Computed values

compound & space group & method & avg. NN distance at the Co site (12 neighbors) [Å] \\
\hline
NiPdCo$_2$Fe$_2$ & Cm & DFT (LDA) & 2.493 \\